Simulation summary

With r²SCAN, we obtain for the (103) Sc4BBi2 surface [I4/mmm, no. 139] (Sc termination above ScB) a workfunction of 2.91 eV.

With r²SCAN, we obtain for BaRhPdSb2 [P4/nmm] a Sb 5s PDOS per atom integrated over occupied states of 1.7, a band center ε_5s − EF of occupied Sb states of -9.67 eV, a Sb 5p PDOS per atom integrated over occupied states of 3.6 and a band center ε_5p − EF of occupied Sb states of -3.15 eV.

With r2SCAN+U, at the ground state's structure, we obtain for BaLuGaO2S2 [Pnma] an estimated depth of the Ce³⁺ 5d level below the conduction band edge of 0.82 eV.

With r²SCAN, we obtain for K2Ba6CuTa3Nb6O30 [P2/m] a formation energy from the elements of -3.02 eV atom⁻¹.